Calculated properties

r2SCAN shifted to the HSE06 gap + spin-orbit coupling run on TeAt₃ (C2/m) finished: theoretical onset above band gap = 0.21 eV, onset of direct absorption at 10 per μm = 1.46 eV, direct absorption at 589 nm = 52 per μm, efficiency of an ideal solar cell 0.5 μm thick by direct absorption = 26.9 %
DFT (r2SCAN) run on Hf₄Ni₁₅Al (P4/mmm) finished: volume = 12.2 Å³/atom
DFT (PBEsol) run on In2GaN3 (P-3m1) finished: lattice constant a = 3.189 Å, lattice constant c = 7.842 Å, density = 8.206 g/cm³, mean distance to the nearest neighbour = 2.234 Å, shortest distance from N to its first shell of neighbours = 2.176 Å, longest distance from N to its first shell of neighbours = 2.310 Å
DFT (r2SCAN) run on (110) PbAl₂O₄ surface (Ama2) finished: surface energy = 1.27 J/m2
r2SCAN+rVV10 run on amorphous In₀.₆₈Mg₀.₁₈Al₀.₁₄O₁.₄₁ (remark: a learned potential made the glass; this method failed its lab check; its conductivities tend to be low) finished: Allen-Feldman thermal conductivity (600 K) = 0.899 W/(m K)
r2SCAN shifted to the HSE06 gap run on MgInGaS4 (I-4) finished: onset of direct absorption at 1 per μm = 3.36 eV, theoretical onset above band gap = 0.03 eV, onset of direct absorption at 10 per μm = 4.06 eV, direct absorption at 589 nm = 0.00 per μm, efficiency of an ideal solar cell 0.5 μm thick by direct absorption = 1.9 %
DFT (r2SCAN) run on V₄ZnSnC₂ (P6̄m2) finished: electrons per atom (filled shells, V 3d) = 3.9, band centre from the Fermi level (filled shells, V 3d) = -2.44 eV, electrons per atom (filled shells, Zn 3d) = 10, band centre from the Fermi level (filled shells, Zn 3d) = -6.93 eV, electrons per atom (filled shells, Sn 5s) = 1.4, band centre from the Fermi level (filled shells, Sn 5s) = -8.20 eV
hybrid DFT (HSE06) run on YZnGa (P63mc), at 4 GPa finished: lowest optical phonon at the zone centre (negative if imaginary) = 121.7 cm⁻¹
hybrid DFT (HSE06) run on InGaZnO4 (P2/m), N on O's site next to Si on Ga's site, an ordered alloy (remark: shallow levels aren't counted) finished: highest stable charge = 3 e, lowest stable charge = 0 e
r2SCAN+U run on Mg₂Ni₉O₁₃ (C2/m) finished: magnetisation = 0.53 T, spin polarisation at Fermi level = 100 %
hybrid DFT (HSE06) run on PtSiSb (Pbca) finished: theoretical band gap = 0.39 eV
r2SCAN+U run on Ba2LaCr2TaO8 (P4/mmm) finished: distance to the next valence band of its spin = 0.23 eV
DFT (r2SCAN) run on Mg₂Mn₃ScS₈ (C2/m) finished: quadrupole coupling size (Sc) = 7.13 MHz, highest NQR line (Sc) = 1.53 MHz
r2SCAN+rVV10 run on TaS₂(0001) [P6₃/mmc]/ScF₃(110) [Pm3̄m] junction (remark: this method failed a lab check: work of separation) finished: work of separation = 0.132 J/m²
hybrid DFT (HSE06) run on Na2BaHfF8 (P2/m) finished: theoretical band gap = 7.20 eV
DFT (r2SCAN) run on Sr₂BiRuO₆ (C2/m) finished: formation energy = -2.03 eV/atom
DFT (r2SCAN) run on CaTm₅MgS₈ (Cmc2₁) finished: least plasma energy over polarisations = 0.56 eV, ratio of the second-greatest to the greatest of the three principal plasma energies = 0.93, share of sunlight that a flat surface absorbs = 60 %, transmittance of daylight through a film 200 nm thick = 2 %, plasmonic quality −ε1/ε2 at 555 nm = 0.00, reflectance at 555 nm = 17 %
DFT (r2SCAN) run on Ba₂MgSi₂O₇ (P4̄2₁m), neutral O vacancy, 4e site (0.36, 0.86, 0.75), under O-rich conditions finished: formation energy = 5.98 eV
r2SCAN+U run on MnPuF6·3H2O (Cc) finished: sizes of spin moments (with spin-orbit coupling, Mn) = 4.19 μB, sizes of spin moments (with spin-orbit coupling, Pu) = 3.46 μB, net spin moment (with spin-orbit coupling) = 8.85 μB per formula unit
DFT (r2SCAN) run on Y₂Au₄Zn₃ (Cmce) finished: states at the Fermi level = 0.46 per eV per atom
r2SCAN+U run on Sr₂Mn(OH)₆ (P2₁/c) (remark: without LO-TO splitting) finished: highest zone-center phonon = 3724 cm-1
r2SCAN+rVV10 run on monolayer PbI2 on 1T-TaS2 finished: unrelaxed work of separation = 0.204 J/m², spacing = 3.456 Å, work function of the contact = 5.196 eV
r2SCAN+D3(BJ)-ATM run on Ba2MgSn6 (P-3m1), (11-20) surface, 10.4 Å film finished: density of states within about 0.2 eV of the Fermi level = 0.411 states/eV per atom
DFT (r2SCAN) run on CsO3 (P21/c) finished: volume = 20.4 Å³/atom
DFT (r2SCAN) run on Co₀.₆₆W₀.₀₆B₀.₂₈ glass (remark: a learned potential made the glass) finished: density = 9.21 g/cm³
DFT (r2SCAN) run on Mg₁₉Zn₈N₁₈ (I4/mmm) finished: magnetic moment = 0.00 μB/atom
r2SCAN+rVV10 run on Cmcm Pd3S(001) on F-43m LiAlGe(110) finished: shortest distance across = 2.34 Å, interface dipole = 1.04 eV
r2SCAN + spin-orbit coupling run on perovskite CaPbO₃, n-type conduction finished: Seebeck coefficient at 300 K (doping 1e+18 per cm³) = -398 μV/K, Seebeck coefficient at 300 K (doping 1e+19 per cm³) = -208 μV/K, Seebeck coefficient at 300 K (doping 1e+20 per cm³) = -68 μV/K
r2SCAN+U run on LaMnFeO₅ (Pbam) finished: magnetisation = 0.24 T
DFT (r2SCAN) run on CdScGaSe₂Te₂ (C2) finished: electron effective mass = 0.65 m_e
DFT (r2SCAN) run on Cd₂BeO₃ (Cmc2₁) finished: highest polar longitudinal frequency = 823 cm-1
DFT (PBEsol) run on Ti₂Ru₄Ni₂B (I4/mmm) finished: volume = 12.4 Å³/atom